Formula; Space group; Case; Method; Remark; Result
Ir2SnP; P21/c; -; DFT-r2SCAN; -; "fraction of incident sunlight absorbed by an opaque specimen 47 %; T_vis of a 10 nm film 19 %; bandwidth of hyperbolic dispersion 0.00 eV; ⟨ε2^inter⟩ (800–2500 nm) 28"
Hg3ZrS2Cl6; P21/c; -; r²SCAN+rVV10; -; calculated band-gap energy 3.12 eV
α-manganese sulfide; -; based on the r2SCAN crystal structure; G₀W₀@HSE06; -; calculated band-gap energy 3.48 eV
SrPd2Si2 (103); I4/mmm; -; DFT-r2SCAN; -; surface energy γ 0.91 J/m^2
Ag6Si; R-3m; -; DFT-HSE06; -; atomic volume 17.3 Å³/atom
Ga2S3; R-3m; -; r²SCAN + SOC; The undoped crystal's own electrons and holes change the coefficient by 10 μV/K or more up to 10¹⁹ per cm³ at 600 K and up to 10²⁰ at 900 K, and the second set's often at heavier doping and lower temperature too. Those values, of which some even have their sign reversed, hang on the gap, and on giving electrons and holes the same relaxation time. r2SCAN usually makes a gap too narrow; "a-axis Seebeck coefficient αa (undoped, T = 300 K) -792 μV/K; a-axis Seebeck coefficient αa (undoped, T = 600 K) -395 μV/K; a-axis Seebeck coefficient αa (undoped, T = 900 K) -262 μV/K; Seebeck coefficient along c at zero doping and T = 600 K 41 μV/K; Seebeck coefficient along c at zero doping and T = 900 K 32 μV/K"
cubic Au (111) on hexagonal Sc5Si3 (0001); -; -; r²SCAN+rVV10; -; "work of separation 3.63 J/m^2; shortest distance across the interface 2.46 Å; work function difference (Au minus Sc5Si3) 2.72 eV"
Tutton salt K2Zn(SeO4)2·6H2O; -; -; DFT-r2SCAN; -; "B/G 2.41; longitudinal sound velocity 4.00 km/s; transverse sound velocity 2.07 km/s; average speed of sound 2.32 km/s; TD 309 K; amorphous limit of the lattice thermal conductivity 0.91 W m-1 K-1"
CsLi2LaI6; R-3; -; DFT-HSE06; -; calculated band-gap energy 4.34 eV
Cu2Ga2TeS3; C2; -; DFT-r2SCAN; -; "energy above the convex hull 42 meV per atom; cohesive energy 3.65 eV per atom; crystal density 4.95 g/cm^3; formation enthalpy with spin-orbit coupling -0.576 eV per atom"
Ga4AsBi3; I-42m; constrained to the Ga4AsSb3 lattice; DFT-HSE06; without LO-TO splitting; ω_max(Γ) 262 cm⁻¹
TiNbSi2Sb2; P4mm; -; DFT-r2SCAN; -; "unscreened Drude plasma frequency ħω_p 3.02 eV; lowest of the three principal unscreened plasma energies 1.97 eV; lowest plasmon energy ħω_pl 18.51 eV; fraction of incident sunlight absorbed by an opaque specimen 50 %; T_vis of a 10 nm film 17 %; bandwidth of hyperbolic dispersion 0.00 eV"
CaMg2WN4; Pmn21; -; DFT-r2SCAN; without LO-TO splitting; ω_max(Γ) 924 cm⁻¹
YbNiIn5; P4/mmm; -; DFT-r2SCAN; -; enthalpy of formation -0.39 eV per atom
beta-gallium oxide; -; In–N complex (In_Ga–N_O); DFT-HSE06; -; "Eb (energy released on pairing) for In_Ga^0 + N_O^+ → (In_Ga–N_O)^+ -0.11 eV; Eb (energy released on pairing) for In_Ga^0 + N_O^0 → (In_Ga–N_O)^0 -0.12 eV; Eb (energy released on pairing) for In_Ga^0 + N_O^- → (In_Ga–N_O)^- -0.04 eV"
CaPtN; P4/mmm; -; optB88-vdW; without LO-TO splitting; ω_max(Γ) 826 cm⁻¹
Ca3PtGa3Ge2; P-62m; -; DFT-r2SCAN; -; "unscreened Drude plasma frequency ħω_p 3.41 eV; lowest of the three principal unscreened plasma energies 2.97 eV; lowest plasmon energy ħω_pl 14.05 eV; fraction of incident sunlight absorbed by an opaque specimen 47 %; T_vis of a 10 nm film 17 %; bandwidth of hyperbolic dispersion 0.00 eV"
BaNdAgS3; Cmcm; -; r²SCAN+rVV10 shifted to the HSE06 gap; 4f levels left out; "calculated absorption edge offset above Eg 0.44 eV; energy at which direct absorption first reaches 10 per micrometre 3.83 eV; direct absorption coefficient at 589 nm 0.00 per μm; ideal solar cell efficiency η (thickness L = 0.5 μm, direct absorption) 5.0 %"
P-4m2 AlInAs2(001) [zincblende (100)] on Fd-3m ZnFe2O4(100); -; -; r²SCAN+rVV10; -; "work of separation 1.63 J/m^2; shortest distance across the interface 2.19 Å; interface dipole Δ -0.89 eV"
MgZnSnSe4; I-4; -; r²SCAN+rVV10 and r²SCAN; -; "largest longitudinal component of the piezoelectric stress tensor in any direction 0.22 C/m2; maximum longitudinal piezoelectric strain coefficient 3.9 pC/N; maximum shear piezoelectric charge constant 7.1 pC/N; magnitude of the hydrostatic piezoelectric coefficient dh 0.0 pC/N; maximum g33 over all directions 47.7 mV m/N; max. thickness-mode k² 0.8 %"
Ti2MnNiPd2Al2; P-4m2; -; DFT-r2SCAN; -; "Ti 3d projected DOS at the Fermi level (states/eV per Ti atom) 0.69; Mn 3d projected DOS at the Fermi level (states/eV per Mn atom) 0.38; Ni 3d projected DOS at the Fermi level (states/eV per Ni atom) 0.54; Pd 4d projected DOS at the Fermi level (states/eV per Pd atom) 0.27; Al 3p projected DOS at the Fermi level (states/eV per Al atom) 0.24"
Ca3Zn2Ga; P-3m1; (10-10) in-plane biaxial strain of -0.5%; DFT-PBEsol; -; atomic volume 23.4 Å³/atom
W (110) (Im-3m) on monoclinic La2Si2O7 (011); -; -; r²SCAN+rVV10 with HSE06 band edges; this method failed a lab check: a barrier's change between two metals on one substrate; "electron Schottky barrier 2.79 eV; hole Schottky barrier 4.16 eV"
Nd3CuGeS7; P63; -; DFT-r2SCAN; -; "absolute value of the nuclear quadrupole coupling constant of germanium 11.1 MHz; highest-frequency Ge NQR line 1.85 MHz"
TbSF; P4/nmm; N incorporated on the S sublattice, under the most favorable growth conditions for the defect; r²SCAN with HSE06 band edges; -; "defect formation energy ΔHD,q (q = +1, EF = EV) 1.68 eV; defect formation energy ΔHD,q (q = -1, EF = EV) 3.31 eV"
PdAg4Au3; C2/m; -; DFT-r2SCAN; -; "Ag–Ag nearest-neighbor distance 2.85 Å; shortest Pd–Ag distance 2.85 Å; Au–Au nearest-neighbor distance 2.86 Å; shortest Pd–Au distance 2.87 Å"
half-Heusler TiIrSb; F-43m; -; PBEsol+DMFT; -; "largest paramagnetic-state d-shell local moment at long times 0.031 μB; largest instantaneous d-electron local moment 1.566 μB"
AgBiF4; I41/amd; +2.4% biaxial strain in (001), no Poisson relaxation; DFT-HSE06; -; lowest ω_opt(Γ) (< 0 if imaginary) -98.91 cm⁻¹
ordered GaTe0.5S0.5; P63mc; -; GLLB-SC; -; electron band mass 0.21 m_e
FrCuZrS3; Cmcm; -; DFT-r2SCAN; -; atomic volume 24.8 Å³/atom
BaY4S6; Cmcm; -; DFT-r2SCAN; -; "shortest Y–S distance 2.65 Å; shortest Ba–S distance 3.07 Å"
TiV2Sb; Ama2; Mössbauer signal from 121Sb nuclei; DFT-r2SCAN; -; "δIS (Sb, rel. to InSb) 3.32 mm/s; nuclear quadrupole coupling constant of antimony -1.13 mm/s; EFG Vzz (Sb) 2.57 ×10²¹ V/m²; EFG asymmetry parameter η at the Sb site 0.58"